DFT results

At the r²SCAN + SOC level, p-type transport in strontium calcium oxide (Sr3CaO4) in Pm-3m shows a maximum PF/τ at room temperature of 39 ×10¹⁰ W/(m K² s), a maximum PF/τ at 600 K of 96 ×10¹⁰ W/(m K² s) and a maximum PF/τ at 900 K of 130 ×10¹⁰ W/(m K² s).
According to PBEsol, CuAu2 intermetallic in C2/m has a minimum optical phonon frequency ω_min at the Γ point (imaginary modes negative) of 54.87 cm^-1.
At the r²SCAN+rVV10 with HSE06 band edges level, a vacant antimony site (VSb) in cubic K3Sb in Fm-3m shows a no-phonon line energy for electron trapping by the defect in charge state +2 of 0.78 eV, a dFC (electron capture, initial charge state +2) of 0.29 eV, an average vibrational quantum for electron capture by a centre of charge +2 of 14 meV, a lower bound on the electron–phonon coupling strength (Huang–Rhys S) for electron capture at defect charge +2 of 20.8, a classical ΔEb for nonradiative electron capture at charge +2 of 0.20 eV and a photoluminescence peak energy for radiative recombination of a conduction-band electron with the defect in charge state +2 of 0.49 eV.
According to r2SCAN, hole self-trapping in aluminum tin oxide (Al4SnO7) in Pmn2_1 has a polaron stabilization energy of 0.74 eV, an energy level above the valence band maximum of 1.83 eV, a lattice deformation energy of 1.09 eV and a barrier height for site-to-site hopping of 0.28 eV.
At the r²SCAN+rVV10 level, TaNbSe4 in P-6m2 shows a magnitude of ms(Ta) with SOC of 0.00 μ_B.
According to r2SCAN, hafnium copper aluminum silicide (Hf3CuAl3Si2) in P-62m has a K0 of 143 GPa.
At the r2SCAN level, HfIrZn2 intermetallic in Pmmn shows an elastic stiffness constant C44 of 79.6 GPa, an elastic stiffness constant C55 of 48.8 GPa and an elastic stiffness constant C66 of 66.9 GPa.
At the r2SCAN level, rubidium cerium neptunium oxide (Rb2CeNpO6) in Fm-3m shows a magnitude of ms(Np) with SOC of 0.96 μ_B.
According to LDA, PS2 in C2/m has a V/N of 17.5 Å3/atom.
According to r2SCAN, Y5Rh4Cu in P4/mmm has a Re(ε) at 633 nm of -5.9 and a dielectric loss factor ε″ at 633 nm wavelength of 9.0.
At the r²SCAN+rVV10 level, barium magnesium chloride (BaMgCl4) in I4_1/a shows a K0 of 33 GPa.
According to r2SCAN, ruthenium aluminum silicide (Ru6Al5Si) in Cmmm has a mean Ru Bader volume of 20.4 Å³, a mean Al Bader volume of 4.8 Å³ and a mean Si Bader volume of 10.6 Å³.